Simulation summary

We ran r²SCAN on intermetallic W2Ir4CuNi (P4/nmm) and found that its volume of the unit cell is 222.5 Å³ and its number of atoms in the cell is 16.
When MoSbBi (I4/mmm) is calculated with r²SCAN+D3(BJ), the volume of the unit cell (Z = 4) is 301.2 Å³ and the volume per atom is 25.10 Å³.
We ran r²SCAN on Rb3BiO3 (P213) and found that its volume of the unit cell (28 atoms) is 677.6 Å³.
When BiSbS3 (R3m) is calculated with r²SCAN+rVV10, the volume of the unit cell (hexagonal axes) is 379.3 Å³ and the number of atoms in the cell is 15.
We ran rev-vdW-DF2 on PtTeCl2 (P-1) (remark: doubtful) and found that its volume of the unit cell (Z = 2) is 188.8 Å³.
We ran PBEsol+U on Cu2InAlO4 (copper indium aluminum oxide) (P-3m1) and found that its volume of the unit cell is 95.82 Å³ and its number of atoms in the cell is 8.
When VO2 (vanadium oxide) (I4/m) is calculated with SevenNet-0 (machine-learned potential) (remark: doubtful: it relaxed to a cell whose proportions differ from the given one's by over 8%), the volume of the unit cell is 302.8 Å³ and the number of atoms in the cell is 24.
When α-cristobalite GeO2 (P41212) is calculated with MACE-MPA-0 (machine-learned potential), the volume of the unit cell is 193.2 Å³ and the number of atoms in the cell is 12.
We ran r²SCAN+D4 on Y8C3 (R-3m) and found that its volume of the unit cell (hexagonal axes) is 824.3 Å³ and its number of formula units Z is 3.
We ran PBEsol on AlInSc2O6 (aluminum indium scandium oxide) (R3) and found that its volume of the unit cell (hexagonal axes) is 329.9 Å³ and its number of formula units Z is 3.
We ran HSE06 on Ti2Si (I4/mcm) and found that its volume of the unit cell is 183.1 Å³ and its number of formula units Z is 4.
When YPt2AlSi (P4/nmm) is calculated with r²SCAN, the volume of the unit cell (Z = 2) is 176.7 Å³.
We ran PET-MAD-S 1.6 (machine-learned potential) on Ru4IrCu3Al6 (Amm2) and found that its volume of the unit cell (28 atoms) is 367.5 Å³ and its volume per atom is 13.12 Å³.
When HfTe (P-6m2) is calculated with PBEsol, the volume of the unit cell is 45.28 Å³ and the number of formula units Z is 1.
When TlTaF6 (thallium tantalum fluoride) (R-3) is calculated with r²SCAN, the volume of the unit cell (hexagonal axes) is 390.2 Å³, the number of formula units Z is 3 and the volume per atom is 16.26 Å³.
When Ni2SSe (P3m1) is calculated with PBEsol, the volume of the unit cell (4 atoms) is 66.43 Å³.
We ran r²SCAN on Sr3Cu3Mn2O4S3 (P2) and found that its volume of the unit cell (Z = 2) is 468.0 Å³.
We ran r²SCAN on SiN (Pnnm) and found that its volume of the unit cell (Z = 4) is 99.76 Å³.
When Pt5PdGe3 (platinum palladium germanide) (Amm2) is calculated with r²SCAN, the volume of the unit cell (18 atoms) is 276.9 Å³.
We ran r²SCAN+rVV10 on ZnSnS (zinc tin sulfide) (Pmm2) and found that its volume of the unit cell (78 atoms) is 1696 Å³.
We ran r²SCAN on CaPuF5 (calcium plutonium fluoride) (P4/mmm) and found that its volume of the unit cell (Z = 1) is 86.66 Å³.
When HfWTi2C4 (hafnium tungsten titanium carbide) (Pmmm) is calculated with PET-OMat-S (machine-learned potential), the volume of the unit cell is 86.48 Å³ and the number of formula units Z is 1.
We ran CHGNet 0.3.0 (machine-learned potential) on Se (Pm-3m) and found that its volume of the unit cell is 21.82 Å³ and its number of atoms in the cell is 1.
When Hf6CrSi2 (P-62m) is calculated with r²SCAN, the volume of the unit cell (Z = 1) is 171.5 Å³.
When HfNbCGe (P-3m1) is calculated with PBEsol, the volume of the unit cell is 118.4 Å³, the number of atoms in the cell is 8 and the volume per atom is 14.80 Å³.
We ran LDA on intermetallic NiCu3 (R-3m) and found that its volume of the unit cell (hexagonal axes) is 126.9 Å³ and its number of atoms in the cell is 12.
When Ra2BiO3I (P2_1/m) is calculated with r²SCAN+rVV10, the volume of the unit cell (Z = 2) is 383.3 Å³ and the volume per atom is 27.38 Å³.
We ran MACE-MPA-0 (machine-learned potential) on Hf3ZrC3As (Pmmm) and found that its volume of the unit cell is 115.6 Å³ and its number of atoms in the cell is 8.
We ran MACE-MPA-0 (machine-learned potential) on ZnVF6 (zinc vanadium fluoride) (P312) and found that its volume of the unit cell (Z = 1) is 102.3 Å³ and its volume per atom is 12.79 Å³.
When intermetallic MgTi2Cr (P4/mmm) is calculated with LAK, the volume of the unit cell is 68.74 Å³ and the number of atoms in the cell is 4.
When CdI2-type CoI2 is calculated with LDA, the volume of the unit cell is 74.01 Å³, the number of formula units Z is 1 and the volume per atom is 24.67 Å³.
We ran r²SCAN on intermetallic Mo2CoNi (Pmmm) and found that its volume of the unit cell is 51.10 Å³ and its number of formula units Z is 1.